Computed values

Q: What does DFT (r2SCAN) give for hexagonal YPd₃Al₂ intermetallic (P6/mmm)?
A: The colour CIELAB (L*) is 80, the colour CIELAB (a*) is -3, the colour CIELAB (b*) is 16 and the colour CIELAB (C*) is 16.

Q: What does DFT (r2SCAN) give for Pd5Zn (Cmmm)?
A: The colour CIELAB (L*) is 85, the colour CIELAB (a*) is 1, the colour CIELAB (b*) is 4 and the colour CIELAB (C*) is 4.

Task: estimate the DFT (r2SCAN) result for tetragonal Ti₂VNi intermetallic (P4/mmm).
Answer: colour CIELAB (L*) 77, colour CIELAB (a*) 5, colour CIELAB (b*) 7 and colour CIELAB (C*) 9

Q: What does DFT (r2SCAN) give for HfZr2Cu3Al3 (Amm2)?
A: The colour CIELAB (L*) is 79, the colour CIELAB (a*) is -2, the colour CIELAB (b*) is 1 and the colour CIELAB (C*) is 2.

Q: What does DFT (r2SCAN) give for trigonal ordered AgGa₀.₂₅Al₁.₇₅ (P-3m1)?
A: The colour CIELAB (L*) is 91, the colour CIELAB (a*) is 1, the colour CIELAB (b*) is 2 and the colour CIELAB (C*) is 3.

Q: What does DFT (r2SCAN) give for tetragonal ordered SrPd₂Ga₁.₅Al₀.₅ (P-4m2)?
A: The colour CIELAB (L*) is 87, the colour CIELAB (a*) is -3, the colour CIELAB (b*) is 11 and the colour CIELAB (C*) is 11.

Q: What does DFT (r2SCAN) give for tetragonal strontium palladium copper silicide (Sr₂Pd₃CuSi₄) (P-4m2)?
A: The colour CIELAB (L*) is 84, the colour CIELAB (a*) is -1, the colour CIELAB (b*) is 15 and the colour CIELAB (C*) is 15.

Q: What does DFT (r2SCAN) give for orthorhombic Y₂Al₃Sn intermetallic (Pmm2)?
A: The colour CIELAB (L*) is 79, the colour CIELAB (a*) is 2, the colour CIELAB (b*) is 5 and the colour CIELAB (C*) is 5.

Q: What does DFT (r2SCAN) give for trigonal Zr₄Ge₂CN (P-3m1)?
A: The colour CIELAB (L*) is 76, the colour CIELAB (a*) is -1, the colour CIELAB (b*) is -2 and the colour CIELAB (C*) is 3.

Task: estimate the DFT (r2SCAN) result for tetragonal CaLa₄Ag₅ intermetallic (P4/mmm).
Answer: colour CIELAB (L*) 77, colour CIELAB (a*) -4, colour CIELAB (b*) 7 and colour CIELAB (C*) 8

Q: What does DFT (r2SCAN) give for Zr6NbRh5 (Immm)?
A: The colour CIELAB (L*) is 80, the colour CIELAB (a*) is 2, the colour CIELAB (b*) is 5 and the colour CIELAB (C*) is 5.

Q: What does DFT (r2SCAN) give for tetragonal Mn₂Co₂RhIrAl₂ (P-4m2)?
A: The colour CIELAB (L*) is 75, the colour CIELAB (a*) is -1, the colour CIELAB (b*) is -2 and the colour CIELAB (C*) is 2.

Task: estimate the DFT (r2SCAN) result for Sc6GeAs2Se3 (C2/m).
Answer: colour CIELAB (L*) 66, colour CIELAB (a*) 0.00, colour CIELAB (b*) 2 and colour CIELAB (C*) 2

Q: What does r2SCAN+rVV10 give for monoclinic BaPt₂Bi₂ intermetallic (P2₁/m)?
A: The colour CIELAB (L*) is 72, the colour CIELAB (a*) is 4, the colour CIELAB (b*) is 4 and the colour CIELAB (C*) is 6.

Task: estimate the DFT (r2SCAN) result for tetragonal YMo₂Fe₂ intermetallic (I4/mmm).
Answer: colour CIELAB (L*) 81, colour CIELAB (a*) -3, colour CIELAB (b*) -2 and colour CIELAB (C*) 4

Q: What does DFT (r2SCAN) give for tetragonal magnesium rhodium indium silicide (Mg₂Rh₅InSi₂) (P4/mbm)?
A: The colour CIELAB (L*) is 79, the colour CIELAB (a*) is 0.00, the colour CIELAB (b*) is 5 and the colour CIELAB (C*) is 5.